Computed values

Within r²SCAN, orthorhombic La-Rh-Ga compound La3Rh3Ga8 (Immm) is found to have an average interband ε₂ between 800 and 2500 nm of 34.
rhombohedral strontium rhodium silicide (SrRh3Si7) (R-3c) was studied in r²SCAN, where its average interband ε₂ between 800 and 2500 nm equals 20.